Calculated properties

MgCo4F10 (C2) / r2SCAN+U / mass per unit volume 4.38 g cm⁻³ / energy relative to competing phases 27 meV atom⁻¹
tetragonal Na$_{3}$O$_{4}$P / r²SCAN / mass per unit volume 2.69 g cm⁻³ / energy relative to competing phases 33 meV atom⁻¹ / cohesion energy 4.59 eV/atom [observed: cohesive energy 3550.7 kJ/mol (enthalpy of atomisation at 298 K)]
Na$_{2}$O$_{4}$Te (#55) / PBEsol / mass per unit volume 4.47 g cm⁻³ [observed: Na2O4Te (orthorhombic, Pbcn): density 4.28 g/cm³ (measured density)]
Bi$_{2}$MnZr$_{6}$ (#189) / r²SCAN / mass per unit volume 8.30 g cm⁻³ / energy relative to competing phases -25 meV atom⁻¹ / cohesion energy 5.00 eV/atom / density of states at the Fermi energy 0.55 per eV per atom
KNO$_{2}$ (#44) / r²SCAN / mass per unit volume 1.92 g cm⁻³ / energy relative to competing phases 17 meV atom⁻¹ / cohesion energy 3.81 eV/atom [observed: KNO2 (phase not stated): density 1.915 g/cm³ (specific gravity)]
GaNbO$_{6}$Sr$_{2}$ (#139) / r2SCAN+rVV10 / mass per unit volume 5.90 g cm⁻³ / energy relative to competing phases 12 meV atom⁻¹ / cohesion energy 6.11 eV/atom
Ag$_{3}$Se$_{4}$V (#217) / r²SCAN / mass per unit volume 6.750 g cm⁻³ / average nearest-neighbor distance 2.519 Å / a-axis lattice constant 6.978 Å / Ag-site bond length averaged over the 4 nearest neighbours 2.864 Å
ZnBe2WN4 (Pc) / r²SCAN / mass per unit volume 6.79 g cm⁻³ / energy relative to competing phases 18 meV atom⁻¹ / cohesion energy 5.30 eV/atom